Simulation summary

sillimanite (Al2SiO5) (space group Pnma, no. 62), substitutional Cu on the Al site (CuAl) (6-fold site), 1 in 8 | GW (G0W0@r²SCAN) | calculated electronic gap between occupied and empty levels 3.388 eV